| formula | symmetry | functional | band centre from the valence band top (filled shells, Te 5p) [eV] | electrons per atom (filled shells, S 3p) | band centre from the valence band top (filled shells, S 3p) [eV] |
|---|---|---|---|---|---|
| SrYAuTe2S | Cmcm | r²SCAN+rVV10 | -2.52 | 4.9 | -3.69 |